{"compound": "intermetallic MnFe2Sn3", "space_group": "Cmmm", "method": "the study of a magnetic slab (r2SCAN)", "rise of the most magnetic element's moment at the face [μB]": 0.34}